r²SCAN run on W2Ir2PtB5 in Imm2 finished: electrons per atom (filled shells, B 2p) = 2.5, band centre from the Fermi level (filled shells, B 2p) = -5.47 eV
r2SCAN+rVV10 run on AlSbSe4 in C2/m finished: electrons per atom (filled shells, Al 3p) = 1.8, electrons per atom (filled shells, Sb 5s) = 1.5, band centre from the Fermi level (filled shells, Sb 5s) = -9.77 eV, electrons per atom (filled shells, Sb 5p) = 2.6, electrons per atom (filled shells, Se 4p) = 4.4, band centre from the Fermi level (filled shells, Se 4p) = -2.21 eV